{"compound": "V4MoAl", "space_group": "P4/mmm", "method": "MACE-MPA-0 (machine-learned potential)", "remark": "without LO-TO splitting", "highest Γ-point phonon frequency [1/cm]": 331}